Simulation summary

| formula | symmetry | method | ε∞ | ionic permittivity | refraction index | Δn | reflectance R (hν < Eg) | optical polarizability [Å³ per formula unit] |
|---|---|---|---|---|---|---|---|---|
| VP2O6 | C2/c | r²SCAN+U and HSE06 | 2.78 | 2.64 | 1.67 | 0.024 | 0.063 | 9.35 |